Crystal; Symmetry; Theory; Result
TlPb3; Pm-3m, No. 221; r²SCAN; "volume of the conventional unit cell 123.0 Å³; number of formula units Z 1"
RbSnPO4; P21/m, No. 11; r²SCAN; cell volume V (14 atoms) 274.7 Å³
Au2Al; C2/m, No. 12; PBEsol; volume of the conventional unit cell (Z = 4) 199.2 Å³
Ba6PdAg5; Cmmm, No. 65; r²SCAN; cell volume (24 atoms) 791.8 Å³
WMoRu3Ag3; Amm2, No. 38; HISS; unit cell volume (16 atoms) 246.2 Å³
BaLa5O8; I-4; r²SCAN; "unit-cell volume 444.6 Å³; number of formula units Z 2"
Ga3Bi5; P2/m, No. 10; r2SCAN+rVV10; "unit cell volume 1857 Å³; number of atoms in the cell 64"
Hf2ZrRu3Co3Al3; Imm2, No. 44; HISS; "unit cell volume 339.3 Å³; number of formula units Z 2; volume per atom 14.14 Å³"
Rb2CaBrClI2; Immm, No. 71; rev-vdW-DF2; conventional cell volume (Z = 2) 558.2 Å³
BaLaNaS3; Cmcm, No. 63; r²SCAN; "unit cell volume (Z = 4) 658.1 Å³; volume per atom 27.42 Å³"
Ca2Co10Bi3; R3m; PBE; cell volume V (hexagonal axes, Z = 6) 1422 Å³
Au7In2Bi; Cmmm, No. 65; r²SCAN; "unit cell volume (20 atoms) 446.2 Å³; volume per atom 22.31 Å³"
CsTlRuBr6; P42/mmc, No. 131; r²SCAN; "cell volume 579.2 Å³; number of atoms in the cell 18"
B3 MgSe; -; PBEsol; "unit cell volume 209.2 Å³; number of formula units Z 4"
IrCo4Ni; P3m1; MACE-MPA-0 (machine-learned potential); volume of the unit cell (Z = 1) 70.83 Å³
HfAgSi; P-6m2, No. 187; rev-vdW-DF2; cell volume (Z = 1) 51.78 Å³
K2BiNbO6; Fm-3m, No. 225; PBEsol; "cell volume 541.8 Å³; number of formula units Z 4; volume per atom 13.54 Å³"
Cu3Au-type HfPt3; -; vdW-DF-cx; "unit cell volume 63.86 Å³; number of formula units Z 1"
La3CoZn; C2/m, No. 12; r²SCAN; unit cell volume (Z = 4) 534.2 Å³
Ba3Ag2Sn9; Immm; r²SCAN; "unit-cell volume 846.4 Å³; number of formula units Z 2; volume per atom 30.23 Å³"
hexagonal antiperovskite Ba3SbN; P63/mmc, No. 194; rev-vdW-DF2; "cell volume V 323.8 Å³; number of atoms in the cell 10"
GeSiO4; Cmmm, No. 65; vdW-DF-cx; "unit-cell volume 106.1 Å³; number of formula units Z 2"
double perovskite Ba2ScNbO6; Fm-3m; PBEsol; "cell volume 549.5 Å³; number of formula units Z 4"
BiAsO4; I41/a, No. 88; PBE0; cell volume V (24 atoms) 302.6 Å³